{"compound": "crystalline TaTc on amorphous HfO2 with 4.5 O/nm² between them", "method": "r²SCAN", "remark": "a learned potential made the glass", "vacuum work function of the separated metal slab [eV]": 4.742, "unrelaxed work of adhesion [J/m2]": 3.022}
{"compound": "Pb3Nb on amorphous ZrO2", "method": "r²SCAN", "remark": "a learned potential made the glass", "vacuum work function of the separated metal slab [eV]": 3.902, "unrelaxed work of adhesion [J/m2]": 0.350}
{"compound": "Mg3Ir on amorphous ZrO2", "method": "r²SCAN", "remark": "a learned potential made the glass", "vacuum work function of the separated metal slab [eV]": 3.290}
{"compound": "largely disordered Ca3Mo/amorphous HfSiO4 interface, interfacial oxygen 7 nm⁻²", "method": "r²SCAN", "remark": "a learned potential made the glass", "vacuum work function of the separated metal slab [eV]": 2.763}
{"compound": "largely disordered Ba3Cd/amorphous ZrO2 interface, interfacial oxygen 4.5 nm⁻²", "method": "r²SCAN", "remark": "a learned potential made the glass", "vacuum work function of the separated metal slab [eV]": 2.709}
{"compound": "Ni3Tc on amorphous ZrO2", "method": "r²SCAN", "remark": "a learned potential made the glass", "vacuum work function of the separated metal slab [eV]": 4.41, "unrelaxed work of adhesion [J/m2]": 2.03}
{"compound": "Sc3Pd/amorphous ZrO2 interface", "method": "r²SCAN", "remark": "a learned potential made the glass", "vacuum work function of the separated metal slab [eV]": 3.168, "unrelaxed work of adhesion [J/m2]": 4.470}
{"compound": "largely disordered RuZr/amorphous Al2O3 interface, interfacial oxygen 2 nm⁻²", "method": "r²SCAN", "remark": "a learned potential made the glass", "vacuum work function of the separated metal slab [eV]": 3.472, "unrelaxed work of adhesion [J/m2]": 3.623}
{"compound": "crystalline V3ZrC4 on amorphous Al2O3", "method": "r²SCAN", "remark": "a learned potential made the glass", "vacuum work function of the separated metal slab [eV]": 3.711, "unrelaxed work of adhesion [J/m2]": 1.142}
{"compound": "Hf3Pt/amorphous ZrO2 interface", "method": "r²SCAN", "remark": "a learned potential made the glass", "vacuum work function of the separated metal slab [eV]": 3.64, "unrelaxed work of adhesion [J/m2]": 4.42}
{"compound": "crystalline IrRu/amorphous HfO2 interface, interfacial oxygen 2 nm⁻²", "method": "r²SCAN", "remark": "a learned potential made the glass", "vacuum work function of the separated metal slab [eV]": 5.708, "unrelaxed work of adhesion [J/m2]": 1.627}
{"compound": "crystalline Ti3W/amorphous HfO2 interface, interfacial oxygen 2 nm⁻²", "method": "r²SCAN", "remark": "a learned potential made the glass", "vacuum work function of the separated metal slab [eV]": 4.176, "unrelaxed work of adhesion [J/m2]": 3.986}